Simulation summary

Formula, Symmetry, Functional, Result
VOF3, "I-4, #82", r2SCAN+rVV10, conventional cell volume (40 atoms) 498.0 Å³
TmPt3, Pm-3m, r2SCAN0, conventional cell volume (Z = 1) 65.60 Å³
PuSeI, "Pmmn, #59", r2SCAN+rVV10, conventional cell volume 222.5 Å³; number of atoms in the cell 6; volume per atom 37.09 Å³
Ag4NiIn3, "P2/m, #10", DFT (PBEsol), conventional cell volume (Z = 1) 143.3 Å³; volume per atom 17.91 Å³